κ-Zr₉Mo₄Fe was studied in r²SCAN, where its average net Bader charge per Zr atom equals 0.81 e, its average net Bader charge per Mo atom equals -1.27 e and its average net Bader charge per Fe atom equals -2.18 e. Within r2SCAN+rVV10, Rb₃LiNp₃S₈ (R-3m) is found to have an electron effective mass in the ab plane of 4.3 m_0 and a m_e* along c of 47 m_0. SrPtZn₂Ga (Imm2) was studied in r²SCAN, where its Sr-site V_zz equals -2.30 ×10²¹ V/m², its EFG asymmetry parameter η at the Sr site equals 0.33, its magnitude of the Sr quadrupole coupling constant equals 17.0 MHz, its frequency of the uppermost Sr NQR line equals 2.81 MHz, its Ga-site V_zz equals -2.49 ×10²¹ V/m² and its EFG asymmetry parameter η at the Ga site equals 0.54. Within r²SCAN, CsH₂PO₄ (P2₁/c) is found to have a Bader volume averaged over Cs sites of 36.4 Å^3, a Bader volume averaged over H sites of 1.2 Å^3, a Bader volume averaged over P sites of 2.9 Å^3 and a Bader volume averaged over O sites of 18.5 Å^3.